Calculated properties

At the r²SCAN+rVV10 level, La5BiS4 (#139) shows an unscreened Drude plasma energy of 4.30 eV, a lowest unscreened intraband plasma energy over electric-field directions of 3.94 eV, a lowest-energy plasmon of 11.17 eV, a fraction of incident sunlight absorbed by an opaque specimen of 52 %, a luminous transmittance of a 10 nm thick film of 64 % and a hyperbolic spectral bandwidth Δ(ħω) of 0.00 eV.
At the GGA-PBEsol level, CaCuW2O8 (P-1) shows a calculated largest E_g near the Fermi energy of 1.524 eV and a calculated HOMO-LUMO gap of 0.128 eV.
At the r²SCAN+rVV10 level, Bi6WO12 (#148) shows an orientation-averaged linear expansion coefficient α(300 K) of 8.5 10⁻⁶/K, an average linear CTE (300–1000 K) of 8.8 10⁻⁶/K, a mean linear CTE at 300 K (full QHA) of 9.3 10⁻⁶/K, a mean Gruneisen coefficient γ(300 K) of 0.89, a thermal pressure coefficient at 300 K of 2.0 MPa/K and a zero-point volume expansion of 0.25 % of volume.
According to HSE06+SOC, holes in Ca2Mg2GeSi (P4mm) has a Seebeck coefficient at 900 K and a carrier concentration of 1e+18 cm⁻³ of 61 μV/K, a Seebeck coefficient at 900 K and a carrier concentration of 1e+19 cm⁻³ of 179 μV/K, a Seebeck coefficient at 900 K and a carrier concentration of 1e+20 cm⁻³ of 269 μV/K and a Seebeck coefficient at 900 K and a carrier concentration of 1e+21 cm⁻³ of 94 μV/K.
According to r²SCAN, Ir3Si (#140) (remark: metallic, and in good metals electrons carry most of the heat) has an electronic part of the thermal conductivity at 300 K derived from the electrical resistivity via the W–F law of 9.3 W/mK, a longitudinal elastic wave velocity (v_l) of 5.14 km/s, a v_t of 2.59 km/s, a mean sound velocity v_m of 2.90 km/s, a Debye temperature θ_D of 361 K and a minimum lattice thermal conductivity of 1.0 W/mK.
According to r²SCAN+rVV10, C11H10Cl2N2O4 (#2) has a distance to the convex hull of 280 meV atom⁻¹, an E_coh of 4.88 eV per atom and a density of 1.67 g/cm^3.
At the r²SCAN level, BiSc(PO4)2 (#164) shows a principal EFG component V_zz at the Bi site of -25.2 ×10²¹ V/m², a η of the EFG at Bi of 0.00, a Bi NQCC (absolute value) of 257 MHz, a highest NQR transition frequency for Bi of 42.8 MHz, a principal EFG component V_zz at the Sc site of -2.99 ×10²¹ V/m² and a η of the EFG at Sc of 0.00.
According to r²SCAN+rVV10, NaInAl2Te4 (#97) has a calculated band gap of 2.05 eV.
At the GGA-PBEsol level, Mn3B2 (#127) (at 6 GPa) shows a density of states within about 0.2 eV of the Fermi energy of 0.820 states/eV per atom, an electron spin polarization in an energy window around E_F of 30.06 % and a maximum local spin moment of 1.312 μ_B.
According to r²SCAN, W4GaGe (#123) has a density of states within about 0.2 eV of the Fermi energy of 0.744 states/eV per atom, a Drude plasma energy ħω_p averaged over directions of 5.294 eV, an intraband plasma frequency ω_p (E ∥ ab) of 4.808 eV, a c-axis Drude plasma frequency of 6.152 eV, an orientationally averaged ρλ figure of merit of 9.370 10⁻¹⁶ Ω m² and an in-plane ρλ product of 10.43 10⁻¹⁶ Ω m².
According to HSE06+SOC, n-type carriers in barium gallate (#182) has a highest power factor normalised by the relaxation time at 300 K of 2.6 ×10¹⁰ W/(m K² s), a highest power factor normalised by the relaxation time at 600 K of 7.1 ×10¹⁰ W/(m K² s) and a highest power factor normalised by the relaxation time at 900 K of 13 ×10¹⁰ W/(m K² s).
According to GGA-PBEsol, Fe5Ge2 (Ibam) has a maximum first-shell Fe–neighbour separation r_max of 2.852 Å.
According to r²SCAN+rVV10, In4Te3 (Pnnm) has a r2SCAN Boltzmann-transport lattice thermal conductivity κ_l along the best-conducting direction at 300 K of 0.91 W/mK.
At the r²SCAN+U level, PbScPuO6 (#163) shows a distance to the convex hull of 150 meV atom⁻¹ and a density of 7.16 g/cm^3.
At the r²SCAN with HSE06 band edges level, a tin atom occupying an antimony lattice site (SnSb) in Tb3Cu3Sb4 (#220) (in the growth that favours it most) (remark: further charges may be stable) shows a defect formation energy at mid-gap of 0.80 eV.
According to r²SCAN, ordered YGe0.75Si0.25 (#25) has an elastic constant C44 of 57.4 GPa, an elastic constant C55 of 42.9 GPa and an elastic constant C66 of 99.2 GPa.
At the r²SCAN+U+rVV10 level, FeTa2F12 (#2) shows a percent a-axis strain at 1% volumetric strain of 0.43, an axial strain ε_b (%) at a volume strain of 1% of 0.22 and a percent c-axis strain at 1% volumetric strain of 0.38.
At the r²SCAN+rVV10 level, Zn3AsI2Cl (#6) shows a principal EFG component V_zz at the As site of -3.67 ×10²¹ V/m², a η of the EFG at As of 0.95, an As NQCC (absolute value) of 27.6 MHz, a highest NQR transition frequency for As of 15.8 MHz, a principal EFG component V_zz at the Cl site of -10.6 ×10²¹ V/m² and a η of the EFG at Cl of 0.11.
According to r²SCAN, LaScZrIr2 (#119) has a density of 9.76 g/cm^3.
According to GGA-PBEsol, B1 zirconium(III) nitride has an electron-phonon-coupling-weighted log-average phonon energy of 32.3 meV, a λ_L (clean limit) of 29 nm, a coherence length ξ of the defect-free superconductor of 100 nm, a Fermi-surface variation of the superconducting energy gap Δ of 43 % and a twice the first moment of the Eliashberg function α²F(ω) of 1152 meV².
At the r²SCAN with HSE06 band edges level, an aluminum self-interstitial (Al_i) in Al2MoO6 (#136) (remark: further charges may be stable) shows a transition level ε(2+/3+) measured from the VBM of 1.49 eV and a transition level ε(2+/3+) measured down from the CBM of 0.72 eV.
At the r²SCAN+rVV10 level, the 119Sn Mössbauer spectrum of AgGaSnSe4 (I-4) shows a Sn isomer shift relative to CaSnO3 or SnO2 of 1.65 mm/s, a quadrupole splitting (QS) at the Sn site of -0.21 mm/s, a principal EFG component V_zz at the Sn site of 2.56 ×10²¹ V/m² and a η of the EFG at Sn of 0.00.
According to HSE, FeI2F2 (Cmmm) has a max. abs. magnetic moment per Fe atom (within atomic spheres) of 3.69 μ_B, a max. abs. magnetic moment per I atom (within atomic spheres) of 0.18 μ_B and a max. abs. magnetic moment per F atom (within atomic spheres) of 0.14 μ_B.
According to r²SCAN+SOC, Sr4PtTi3O12 (#83) (remark: The undoped crystal's own electrons and holes change the coefficient by 10 μV/K or more up to 10¹⁸ per cm³ at 900 K, and the second set's often at heavier doping and lower temperature too. Those values hang on the gap, and on giving electrons and holes the same relaxation time. r2SCAN usually makes a gap too narrow. HSE06 gives these bands a gap of 2.66 eV) has an intrinsic a-axis conductivity per unit relaxation time (σ_a/τ) at T = 900 K of 0.0029 ×10¹⁸ per Ω m s and an intrinsic σ/τ along c at 900 K of 0.00014 ×10¹⁸ per Ω m s.
At the r²SCAN+rVV10 level, amorphous Ta0.65Zr0.27Si0.08O2.325 (remark: a learned potential made the glass) shows a specific heat capacity in the harmonic approximation at 100 K of 0.140 J/(g K), a specific heat capacity in the harmonic approximation at 150 K of 0.208 J/(g K), a specific heat capacity in the harmonic approximation at 200 K of 0.262 J/(g K), a specific heat capacity in the harmonic approximation at 250 K of 0.302 J/(g K), a specific heat capacity in the harmonic approximation at 300 K of 0.333 J/(g K) and a specific heat capacity in the harmonic approximation at 400 K of 0.374 J/(g K).
At the r²SCAN level, SrRh2Sn2 (#139) shows an unscreened Drude plasma energy of 3.87 eV, a lowest unscreened intraband plasma energy over electric-field directions of 3.41 eV, a lowest-energy plasmon of 12.18 eV, a Q_LSP (−ε′/ε″) at 633 nm of 0.02, a fraction of incident sunlight absorbed by an opaque specimen of 46 % and a luminous transmittance of a 10 nm thick film of 33 %.
According to r²SCAN+rVV10, amorphous Zr0.56Hf0.23La0.13Si0.08O1.935 (remark: a learned potential made the glass) has an electronic contribution to the dielectric constant of 4.31 and a static dielectric constant (electronic + ionic) of 22.4.
At the r²SCAN level, Ra2LuPaO6 (Fm-3m) shows an energy separation between the two highest valence bands of 0.00 eV.
According to r²SCAN+U, ordered Rb1.5Li0.5PuO3 (#12) has a d_NN(Li–O) of 2.07 Å, a d_NN(Pu–O) of 2.23 Å and a d_NN(Rb–O) of 2.73 Å.
At the HSE level, ordered Ti0.5Zr0.5B (#38) (on the lattice of TiTaB2) shows a density of states within about 0.2 eV of the Fermi energy of 0.443 states/eV per atom and a mean magnitude of the group velocity on the Fermi surface of 4.626 10⁵ m/s.
According to HSE, Freon 31 (#4) has a calculated band gap of 7.76 eV.
According to r²SCAN, VNiGa2 (#123) has a CIE L* of 76, a color coordinate a* of -1, a b* (CIELAB color) of 1 and a C* value in CIELAB color space of 1.